| Crystal | Space group | System | Method | Mean isomer shift against α-iron [mm/s] |
|---|---|---|---|---|
| Ti5MoFe4 | P4/mmm | 57Fe Mössbauer spectrum | r2SCAN | -0.25 |